First-principles data

Formula & Space group & observed & Theory & Result \\
\hline
orthorhombic C2PdY4 & Cmcm, no. 63 & - & r2SCAN & energy above the convex hull 79 meV atom⁻¹; cohesion energy 5.61 eV atom⁻¹; DOS at EF 0.64 per eV per atom; unrenormalised electronic heat capacity coefficient 10.64 mJ/(mol K²); volumetric mass density 5.65 g/cm^3 \\
Sr3Au4Zn2In2 & P-3m1 & - & r2SCAN & energy above the convex hull 76 meV atom⁻¹; cohesion energy 3.02 eV atom⁻¹; DOS at EF 0.48 per eV per atom; unrenormalised electronic heat capacity coefficient 12.4 mJ/(mol K²); volumetric mass density 8.22 g/cm^3; formation enthalpy with spin-orbit coupling -0.593 eV atom⁻¹ \\
tetragonal AuNi2Pt & P4/mmm, no. 123 & - & r2SCAN & energy above the convex hull 74 meV atom⁻¹; cohesion energy 4.61 eV atom⁻¹; DOS at EF 0.96 per eV per atom; unrenormalised electronic heat capacity coefficient 9.08 mJ/(mol K²); volumetric mass density 15.58 g/cm^3; formation enthalpy with spin-orbit coupling -0.013 eV atom⁻¹ \\
Eu2Ir2GeC & Immm & - & r2SCAN & energy above the convex hull 0.0 meV atom⁻¹; cohesion energy 5.66 eV atom⁻¹; DOS at EF 0.59 per eV per atom; unrenormalised electronic heat capacity coefficient 8.28 mJ/(mol K²); volumetric mass density 10.34 g/cm^3; formation enthalpy with spin-orbit coupling -0.648 eV atom⁻¹ \\
monoclinic Ca4GeSb & C2/c, no. 15 & - & r2SCAN & energy above the convex hull 102 meV atom⁻¹; cohesion energy 3.25 eV atom⁻¹; DOS at EF 0.23 per eV per atom; unrenormalised electronic heat capacity coefficient 3.30 mJ/(mol K²); volumetric mass density 3.12 g/cm^3; formation enthalpy with spin-orbit coupling -0.792 eV atom⁻¹ \\
orthorhombic AlFe6Ti5 & Immm, no. 71 & - & r2SCAN & energy above the convex hull 19 meV atom⁻¹; cohesion energy 4.83 eV atom⁻¹; DOS at EF 0.26 per eV per atom; unrenormalised electronic heat capacity coefficient 7.3 mJ/(mol K²); volumetric mass density 6.70 g/cm^3 \\
tetragonal AuCoZr2 & P4/mmm, no. 123 & - & r2SCAN & energy above the convex hull 57 meV atom⁻¹; cohesion energy 5.28 eV atom⁻¹; DOS at EF 0.81 per eV per atom; unrenormalised electronic heat capacity coefficient 7.60 mJ/(mol K²); volumetric mass density 9.96 g/cm^3; formation enthalpy with spin-orbit coupling -0.418 eV atom⁻¹ \\
orthorhombic Ba2Ir3 & Cmce, no. 64 & - & r2SCAN & energy above the convex hull 93 meV atom⁻¹; cohesion energy 5.34 eV atom⁻¹; DOS at EF 0.53 per eV per atom; unrenormalised electronic heat capacity coefficient 6.20 mJ/(mol K²); volumetric mass density 11.36 g/cm^3; formation enthalpy with spin-orbit coupling -0.253 eV atom⁻¹ \\
ZrCoGa5 & P4/mmm & - & r2SCAN & energy above the convex hull 0.0 meV atom⁻¹; cohesion energy 3.93 eV atom⁻¹; DOS at EF 0.32 per eV per atom; unrenormalised electronic heat capacity coefficient 5.25 mJ/(mol K²); volumetric mass density 7.48 g/cm^3 \\
cubic AgCuZnZr & F-43m, no. 216 & - & r2SCAN & energy above the convex hull 95 meV atom⁻¹; cohesion energy 3.60 eV atom⁻¹; DOS at EF 0.33 per eV per atom; unrenormalised electronic heat capacity coefficient 3.12 mJ/(mol K²); volumetric mass density 8.41 g/cm^3 \\
tetragonal Co4Ge2Hf & P42/mnm, no. 136 & - & r2SCAN & energy above the convex hull 75 meV atom⁻¹; cohesion energy 4.96 eV atom⁻¹; DOS at EF 0.57 per eV per atom; unrenormalised electronic heat capacity coefficient 9.38 mJ/(mol K²); volumetric mass density 10.01 g/cm^3; formation enthalpy with spin-orbit coupling -0.245 eV atom⁻¹ \\
La4BiSbTe2 & P2/m & - & r²SCAN+rVV10 & energy above the convex hull 2 meV atom⁻¹; cohesion energy 5.07 eV atom⁻¹; DOS at EF 0.46 per eV per atom; unrenormalised electronic heat capacity coefficient 8.64 mJ/(mol K²); volumetric mass density 6.83 g/cm^3; formation enthalpy with spin-orbit coupling -1.653 eV atom⁻¹ \\
tetragonal Cu4PdZn4 & I4/mmm, no. 139 & - & r2SCAN & energy above the convex hull 35 meV atom⁻¹; cohesion energy 3.02 eV atom⁻¹; DOS at EF 0.29 per eV per atom; unrenormalised electronic heat capacity coefficient 6.21 mJ/(mol K²); volumetric mass density 9.00 g/cm^3 \\
triclinic CrTa2Te6 & P-1, no. 2 & - & r²SCAN+rVV10 & energy above the convex hull 32 meV atom⁻¹; cohesion energy 4.32 eV atom⁻¹; DOS at EF 0.24 per eV per atom; unrenormalised electronic heat capacity coefficient 5.22 mJ/(mol K²); volumetric mass density 7.79 g/cm^3; formation enthalpy with spin-orbit coupling -0.383 eV atom⁻¹ \\
LaCu3Mn4O12 & Im-3 & - & r²SCAN+U & energy above the convex hull 5 meV atom⁻¹; DOS at EF 0.17 per eV per atom; unrenormalised electronic heat capacity coefficient 8.2 mJ/(mol K²); volumetric mass density 6.28 g/cm^3 \\
Sr2Pd3In & P63/mmc & - & r2SCAN & energy above the convex hull 45 meV atom⁻¹; cohesion energy 3.70 eV atom⁻¹; DOS at EF 0.49 per eV per atom; unrenormalised electronic heat capacity coefficient 6.90 mJ/(mol K²); volumetric mass density 7.70 g/cm^3 \\
Ba8IrAu3 & C222 & - & r2SCAN & energy above the convex hull 0.0 meV atom⁻¹; cohesion energy 3.31 eV atom⁻¹; DOS at EF 0.55 per eV per atom; unrenormalised electronic heat capacity coefficient 15.5 mJ/(mol K²); volumetric mass density 5.39 g/cm^3; formation enthalpy with spin-orbit coupling -0.489 eV atom⁻¹ \\
monoclinic S8Ti5 & Cm, no. 8 & - & r²SCAN+rVV10 & energy above the convex hull 41 meV atom⁻¹; cohesion energy 5.38 eV atom⁻¹; DOS at EF 0.47 per eV per atom; unrenormalised electronic heat capacity coefficient 14.3 mJ/(mol K²); volumetric mass density 3.50 g/cm^3 \\
La6FeBi2 & Fm-3m & - & r²SCAN+rVV10 & energy above the convex hull 94 meV atom⁻¹; cohesion energy 4.46 eV atom⁻¹; DOS at EF 0.59 per eV per atom; unrenormalised electronic heat capacity coefficient 12.51 mJ/(mol K²); volumetric mass density 7.88 g/cm^3; formation enthalpy with spin-orbit coupling -0.506 eV atom⁻¹ \\
monoclinic C4GeMn16 & C2/m, no. 12 & - & r2SCAN & energy above the convex hull 55 meV atom⁻¹; cohesion energy 4.13 eV atom⁻¹; DOS at EF 0.40 per eV per atom; unrenormalised electronic heat capacity coefficient 19.7 mJ/(mol K²); volumetric mass density 6.83 g/cm^3 \\
tetragonal ordered Ba0.8Sr0.2Au & P4/mmm, no. 123 & - & r2SCAN & energy above the convex hull 35 meV atom⁻¹; cohesion energy 3.47 eV atom⁻¹; DOS at EF 0.78 per eV per atom; unrenormalised electronic heat capacity coefficient 3.66 mJ/(mol K²); volumetric mass density 8.73 g/cm^3; formation enthalpy with spin-orbit coupling -0.749 eV atom⁻¹ \\
tetragonal Ag4BaZn4 & I4/m, no. 87 & - & r2SCAN & energy above the convex hull 67 meV atom⁻¹; cohesion energy 2.27 eV atom⁻¹; DOS at EF 0.35 per eV per atom; unrenormalised electronic heat capacity coefficient 7.47 mJ/(mol K²); volumetric mass density 7.23 g/cm^3 \\
tetragonal As2FeRbRh & I-4m2, no. 119 & - & r2SCAN & energy above the convex hull 49 meV atom⁻¹; cohesion energy 3.82 eV atom⁻¹; DOS at EF 0.03 per eV per atom; unrenormalised electronic heat capacity coefficient 0.40 mJ/(mol K²); volumetric mass density 5.78 g/cm^3 \\
tetragonal AlNb5P2 & I4/mcm, no. 140 & - & r2SCAN & energy above the convex hull 17 meV atom⁻¹; cohesion energy 6.10 eV atom⁻¹; DOS at EF 0.47 per eV per atom; unrenormalised electronic heat capacity coefficient 8.96 mJ/(mol K²); volumetric mass density 7.14 g/cm^3 \\
orthorhombic titanium diarsenide (TiAs2) & Pnma, no. 62 & - & r2SCAN & energy above the convex hull 20 meV atom⁻¹; cohesion energy 4.16 eV atom⁻¹; DOS at EF 0.19 per eV per atom; unrenormalised electronic heat capacity coefficient 1.38 mJ/(mol K²); volumetric mass density 6.50 g/cm^3 \\
orthorhombic B4GdRe & Pbam, no. 55 & - & r2SCAN & energy above the convex hull 0.0 meV atom⁻¹; cohesion energy 6.66 eV atom⁻¹; DOS at EF 0.25 per eV per atom; unrenormalised electronic heat capacity coefficient 3.48 mJ/(mol K²); volumetric mass density 10.2 g/cm^3; formation enthalpy with spin-orbit coupling -0.597 eV atom⁻¹ \\
La2AuGa3 & Pmm2 & - & r2SCAN & energy above the convex hull 51 meV atom⁻¹; cohesion energy 4.11 eV atom⁻¹; DOS at EF 0.65 per eV per atom; unrenormalised electronic heat capacity coefficient 9.18 mJ/(mol K²); volumetric mass density 7.81 g/cm^3; formation enthalpy with spin-orbit coupling -0.827 eV atom⁻¹ \\
orthorhombic CrNb5Ta2 & Pbam, no. 55 & - & r2SCAN & energy above the convex hull 65 meV atom⁻¹; cohesion energy 6.38 eV atom⁻¹; DOS at EF 0.96 per eV per atom; unrenormalised electronic heat capacity coefficient 18.00 mJ/(mol K²); volumetric mass density 10.38 g/cm^3; formation enthalpy with spin-orbit coupling 0.059 eV atom⁻¹ \\
tetragonal Hf2NiPd3 & P4mm, no. 99 & - & r2SCAN & energy above the convex hull 66 meV atom⁻¹; cohesion energy 5.63 eV atom⁻¹; DOS at EF 0.64 per eV per atom; unrenormalised electronic heat capacity coefficient 9.06 mJ/(mol K²); volumetric mass density 12.6 g/cm^3; formation enthalpy with spin-orbit coupling -0.691 eV atom⁻¹ \\
hexagonal cobalt metal (Co) & P6/mmm, no. 191 & Co (P63/mmc): Sommerfeld coefficient = 4.73 mJ/(mol K²) (low-temperature specific heat); Co (hcp, P63/mmc): cohesive energy = 4.39 eV per atom; Co (ε, hexagonal, P63/mmc): density = 8800 kg/m³ & r2SCAN & energy above the convex hull 102 meV atom⁻¹; cohesion energy 4.63 eV atom⁻¹; DOS at EF 0.74 per eV per atom; unrenormalised electronic heat capacity coefficient 1.74 mJ/(mol K²); volumetric mass density 9.06 g/cm^3 \\
trigonal NiPt7Rh4 & P-3m1, no. 164 & - & r2SCAN & energy above the convex hull 33 meV atom⁻¹; cohesion energy 5.53 eV atom⁻¹; DOS at EF 1.41 per eV per atom; unrenormalised electronic heat capacity coefficient 39.8 mJ/(mol K²); volumetric mass density 17.49 g/cm^3; formation enthalpy with spin-orbit coupling -0.020 eV atom⁻¹ \\
SrIn6Sn2 & P-3m1 & - & r2SCAN & energy above the convex hull 58 meV atom⁻¹; cohesion energy 2.70 eV atom⁻¹; DOS at EF 0.35 per eV per atom; unrenormalised electronic heat capacity coefficient 7.47 mJ/(mol K²); volumetric mass density 6.76 g/cm^3; formation enthalpy with spin-orbit coupling -0.174 eV atom⁻¹ \\